{"compound": "orthorhombic GaIn₄Te₅", "space_group": "Immm, #71", "method": "DFT-HSE06", "theoretical band gap [eV]": 0.00}